{"formula": "α-SnSe", "sg": "Pnma", "case": "N on Se's site", "xc": "r2SCAN+rVV10 with HSE06 band edges", "ε(0/-1) − E_v [eV]": 0.01}
{"formula": "Zn2SnSiN4", "sg": "Pmn21, orthorhombic", "case": "P at the Si position", "xc": "HSE06", "ε(+1/0) − E_v [eV]": 2.52, "E_c − ε(+1/0) [eV]": 0.03}
{"formula": "wurtzite InAs", "sg": "P63mc", "case": "Ni on In's site", "xc": "r2SCAN+rVV10 with HSE06 band edges", "ε(0/-1) − E_v [eV]": 0.26, "E_c − ε(0/-1) [eV]": 0.21}
{"formula": "periclase (magnesium oxide)", "case": "Li–Sc complex (Li(Mg)–Sc(Mg))", "xc": "HSE06", "ε(+1/0) − E_v [eV]": 0.02, "E_c − ε(+1/0) [eV]": 6.52}
{"formula": "MgTeO4", "sg": "P2/c", "case": "Li on Mg's site", "xc": "r2SCAN with HSE06 band edges", "remark": "further charges may be stable", "ε(0/-1) − E_v [eV]": 1.35, "E_c − ε(0/-1) [eV]": 2.26}
{"formula": "Er3CuSnS7", "sg": "P63", "case": "Er on Sn's site", "xc": "DD-RSH-CAM", "remark": "further charges may be stable; 4f levels left out", "ε(0/-1) − E_v [eV]": 0.97, "E_c − ε(0/-1) [eV]": 1.91}
{"formula": "Mg2ZnO3", "sg": "Cmc21, orthorhombic", "case": "O vacancy, site 4a at 0 0.33 0.89", "xc": "HSE06", "remark": "further charges may be stable", "ε(+2/+1) − E_v [eV]": 2.04, "E_c − ε(+2/+1) [eV]": 2.25, "ε(+1/0) − E_v [eV]": 2.29, "E_c − ε(+1/0) [eV]": 2.01}
{"formula": "A-type lanthanum oxide", "case": "N–N complex (N(O)–N(O))", "xc": "HSE06", "remark": "N_O–N_O(+4) may not be converged; a level of N_O–N_O may be missing", "ε(+4/+3) − E_v [eV]": 1.78, "E_c − ε(+4/+3) [eV]": 3.53}
{"formula": "MgTa2O6 (magnesium tantalate)", "sg": "Pbcn, orthorhombic", "case": "native Ta interstitial", "xc": "r2SCAN with HSE06 band edges", "remark": "further charges may be stable", "ε(+3/+2) − E_v [eV]": 4.40, "E_c − ε(+3/+2) [eV]": 1.36, "ε(+2/+1) − E_v [eV]": 4.56, "E_c − ε(+2/+1) [eV]": 1.20}
{"formula": "weberite calcium pyroantimonate", "case": "native Sb interstitial", "xc": "HSE06", "remark": "further charges may be stable", "ε(+1/0) − E_v [eV]": 3.76, "E_c − ε(+1/0) [eV]": 0.02}
{"formula": "Hg2GeSiAs4", "sg": "I-4, tetragonal", "case": "Ge antisite on the Hg site, site 2a at 0 0 0", "xc": "HSE06", "remark": "further charges may be stable", "ε(+2/+1) − E_v [eV]": 0.09, "E_c − ε(+2/+1) [eV]": 0.00, "ε(+1/0) − E_v [eV]": 0.09, "E_c − ε(+1/0) [eV]": 0.00}
{"formula": "Rb2Pd3Se4", "sg": "Fddd, orthorhombic", "case": "As at the Se position", "xc": "r2SCAN+rVV10 with HSE06 band edges", "ε(+1/0) − E_v [eV]": 0.23, "E_c − ε(+1/0) [eV]": 1.40, "ε(0/-1) − E_v [eV]": 0.79, "E_c − ε(0/-1) [eV]": 0.84}
{"formula": "3R-tungsten diselenide", "sg": "R3m, rhombohedral", "case": "As at the Se position, site 3a at 0 0 0.25", "xc": "r2SCAN+rVV10 with HSE06 band edges", "ε(0/-1) − E_v [eV]": 0.09, "E_c − ε(0/-1) [eV]": 1.45}
{"formula": "monoclinic hafnium oxide", "case": "Si–Ta complex (Si(Hf)–Ta(Hf))", "xc": "PBE0", "remark": "some electrons of Si_Hf–Ta_Hf(-2) may be the host's own", "ε(-1/-2) − E_v [eV]": 5.48}
{"formula": "BaGe4O9", "sg": "P321", "case": "interstitial Ge", "xc": "r2SCAN with HSE06 band edges", "remark": "further charges may be stable", "ε(+4/+2) − E_v [eV]": 2.39, "E_c − ε(+4/+2) [eV]": 2.80, "ε(+2/0) − E_v [eV]": 4.11, "E_c − ε(+2/0) [eV]": 1.09}
{"formula": "scheelite-type SrZnF4", "case": "Li at the Sr position", "xc": "r2SCAN with HSE06 band edges", "ε(+1/0) − E_v [eV]": 0.89, "E_c − ε(+1/0) [eV]": 6.71, "ε(0/-1) − E_v [eV]": 0.96, "E_c − ε(0/-1) [eV]": 6.64}